Simulation summary

1. monoclinic C₂H₈Br₃CdN in P2₁/c, monoclinic: r2SCAN+rVV10 shifted to the HSE06 gap direct optical absorption onset E_onset at 1 μm⁻¹ 5.01 eV, calculated energy difference ΔE (absorption onset minus band gap) 0.34 eV, direct optical absorption onset E_onset at 10 μm⁻¹ 5.24 eV, coefficient of direct absorption for 589 nm light 0.00 per μm, photovoltaic efficiency limit of a 0.5 μm film from direct optical transitions 0.0 %
2. tetragonal KNaLaBiO₅ in P4/nmm, tetragonal: r2SCAN shifted to the HSE06 gap direct optical absorption onset E_onset at 1 μm⁻¹ 2.93 eV, calculated energy difference ΔE (absorption onset minus band gap) 0.18 eV, direct optical absorption onset E_onset at 10 μm⁻¹ 3.58 eV, coefficient of direct absorption for 589 nm light 0.00 per μm, photovoltaic efficiency limit of a 0.5 μm film from direct optical transitions 5.1 %
3. monoclinic ZnH₂Se₂O₈ in P2₁/c, monoclinic: r2SCAN shifted to the HSE06 gap direct optical absorption onset E_onset at 1 μm⁻¹ 5.80 eV, calculated energy difference ΔE (absorption onset minus band gap) 0.63 eV, direct optical absorption onset E_onset at 10 μm⁻¹ 6.42 eV, coefficient of direct absorption for 589 nm light 0.00 per μm, photovoltaic efficiency limit of a 0.5 μm film from direct optical transitions 0.0 %
4. C15H10KNO5 in P21: r2SCAN+rVV10 shifted to the HSE06 gap direct optical absorption onset E_onset at 1 μm⁻¹ 2.97 eV, calculated energy difference ΔE (absorption onset minus band gap) 0.04 eV, direct optical absorption onset E_onset at 10 μm⁻¹ 3.38 eV, coefficient of direct absorption for 589 nm light 0.00 per μm, photovoltaic efficiency limit of a 0.5 μm film from direct optical transitions 4.7 %
5. EuB4O7 in Pmn21: r2SCAN shifted to the HSE06 gap direct optical absorption onset E_onset at 1 μm⁻¹ 4.91 eV, calculated energy difference ΔE (absorption onset minus band gap) 0.08 eV, direct optical absorption onset E_onset at 10 μm⁻¹ 5.41 eV, coefficient of direct absorption for 589 nm light 0.00 per μm, photovoltaic efficiency limit of a 0.5 μm film from direct optical transitions 0.0 %